Calculated properties

Ba₂SrI₆ (P-62m) by r2SCAN+rVV10 → computed energy gap 3.18 eV